Simulation summary

| formula | symmetry | system | theory | result |
|---|---|---|---|---|
| tetragonal RhSn2 | I4/mcm, no. 140 | +1% (001) biaxial strain | PBEsol+DMFT | largest lasting moment of a d shell in the paramagnet 0.029 μB; largest instantaneous moment of a d shell 1.161 μB; mass enhancement of the quasiparticles 1.062 |
| orthorhombic LiSi2N3 | Cmc21, no. 36 | (110) surface | r2SCAN | surface semilocal electron affinity -0.02 eV; surface semilocal ionisation energy 5.73 eV |
| tetragonal CaIrPtSi2 | P4/nmm, no. 129 | neutral Si self-interstitial (Si_i), supercell size: 30 atoms | rMS-RPBEl | density of states within about 0.4 eV of the Fermi level 0.304 states/eV per atom |
| tetragonal NbRuRhAl | P4mm, no. 99 | - | PBEsol | calculated band gap 0.00 eV |